Compound & Symmetry & Case & Method & Remark & Result \\
\hline
Y2Pt3PdAl2 & P3m1 & - & LDA & - & DOS within ~0.2 eV of E_F 0.518 states/eV per atom \\
NbVSi & Pnma & (001) surface, 7.9 Å film & PBEsol & doubtful: the average over energy may be far from the value at the Fermi level itself, and can even change the other way & DOS within ~0.2 eV of E_F 0.733 states/eV per atom \\
CaCu₂Zn₂B & P4/mmm & on the lattice of CaRu2Zn2B & r²SCAN & - & DOS within ~0.2 eV of E_F 0.246 states/eV per atom; unscreened plasma energy averaged over polarisation directions 4.527 eV; bare in-plane plasma frequency ω_p,ab 5.104 eV; Drude plasma energy ħω_p along the c axis 3.062 eV; ρ_0λ averaged over transport directions 19.20 10⁻¹⁶ Ω m²; (ρλ)_ab 15.45 10⁻¹⁶ Ω m² \\
Rh₅Pt₃ & I4̄m2 & - & PBEsol & - & DOS within ~0.2 eV of E_F 1.589 states/eV per atom \\
Y5ZrSb6 & C2/m & (010) surface, 19.3 Å film & rev-vdW-DF2 & - & DOS within ~0.2 eV of E_F 0.304 states/eV per atom \\
TiV₂WN₂ (100) & Imm2 & 7.9 Å film & HSE06 & - & DOS within ~0.2 eV of E_F 0.389 states/eV per atom \\
Zr₂Ru₃Si & R3̄m & - & PBEsol & - & DOS within ~0.2 eV of E_F 1.003 states/eV per atom; G_Hill 65.22 GPa; Young's modulus E in the Hill approximation 177.8 GPa; c11 318.7 GPa; c12 158.0 GPa; c13 169.8 GPa \\
Hf₂Pd₂LiAg & Amm2 & - & LDA (VWN) & - & DOS within ~0.2 eV of E_F 0.397 states/eV per atom \\